DFT results

crystal & symmetry & case & method & remark & result \\
\hline
L12 Rh$_3$Ta & No. 221 & [110]–[001] shear strain: +4.5% & TM & - & density of states within about 0.2 eV of the Fermi level 0.512 states/eV per atom; mean Fermi velocity 5.297 10⁵ m/s; energy relative to the unstrained cell 19.46 meV/atom; shear stress 9.585 GPa \\
SrAuSn2 & Cmcm & +2% uniaxial strain along [100] & optB88-vdW & - & density of states within about 0.2 eV of the Fermi level 0.357 states/eV per atom \\
Ga$_2$In$_6$N & No. 225 & - & HSE06 & doubtful & density of states within about 0.2 eV of the Fermi level 0.248 states/eV per atom \\
GaNiV & No. 107 & - & HSE06 & - & density of states within about 0.2 eV of the Fermi level 0.484 states/eV per atom; mean Fermi velocity 3.731 10⁵ m/s \\
La3In2Ge & P-3m1 & - & optPBE-vdW & - & density of states within about 0.2 eV of the Fermi level 0.551 states/eV per atom \\
NiTi$_2$B$_2$ & No. 127 & with the lattice vectors of Ti$_2$RuB$_2$ & vdW-DF-cx & - & density of states within about 0.2 eV of the Fermi level 0.877 states/eV per atom \\
GaFe & No. 191 & - & PBEsol & - & density of states within about 0.2 eV of the Fermi level 0.516 states/eV per atom; spin polarisation near the Fermi level -10.71 %; shear modulus (Hill average) 71.22 GPa; Young's modulus (Hill average) 182.9 GPa; elastic constant C11 265.4 GPa; elastic constant C12 123.1 GPa \\
SnCu$_2$Pd$_2$ & No. 107 & with the lattice vectors of Au$_2$Cu$_2$Sn & LDA & - & density of states within about 0.2 eV of the Fermi level 0.400 states/eV per atom \\
GaNi$_2$La & No. 166 & with the lattice vectors of LaNi$_2$Si & HSE06 & doubtful: the average over energy may be far from the value at the Fermi level itself, and can even change the other way & density of states within about 0.2 eV of the Fermi level 0.609 states/eV per atom \\
Au$_3$PdTa$_2$ & No. 99 & - & optB88-vdW & - & density of states within about 0.2 eV of the Fermi level 0.662 states/eV per atom \\
InMn2Rh3 & P4/mmm & -1.6% uniaxial strain along [001] & EV93 & - & density of states within about 0.2 eV of the Fermi level 0.646 states/eV per atom; spin polarisation near the Fermi level 70.12 %; largest spin moment on one atom 3.539 μB \\
RhLi2Ga & P4/mmm & - & r2SCAN & - & density of states within about 0.2 eV of the Fermi level 0.351 states/eV per atom; mean Fermi velocity 6.021 10⁵ m/s; Drude plasma energy (mean over directions) 5.582 eV; Drude plasma energy (in the basal plane) 5.905 eV; Drude plasma energy (along c) 4.872 eV; resistivity times mean free path, ρλ (mean over directions) 11.25 10⁻¹⁶ Ω m² \\
CuAu$_2$ & No. 129 & - & PBEsol & - & density of states within about 0.2 eV of the Fermi level 0.293 states/eV per atom \\
ZnRh$_3$Hf$_4$ & No. 139 & (100) facet, 11.6 Å thick film & PBEsol & - & density of states within about 0.2 eV of the Fermi level 0.679 states/eV per atom \\
LaScZn2 & P4/mmm & - & AM05 & - & density of states within about 0.2 eV of the Fermi level 1.032 states/eV per atom; mean Fermi velocity 2.734 10⁵ m/s \\
La$_2$CaTe$_3$ & No. 164 & - & OFR2 & - & density of states within about 0.2 eV of the Fermi level 0.468 states/eV per atom \\